Formula; Space group; Method; Result
potassium hexafluoroosmate(V); R-3, rhombohedral; PBEsol; "cell volume V (hexagonal axes, 24 atoms) 360.4 Å³; volume per atom 15.02 Å³"
ScPd₅Al₄; P4/mmm, tetragonal; PET-OMat-S (machine-learned potential); "cell volume V 152.6 Å³; number of atoms in the cell 10"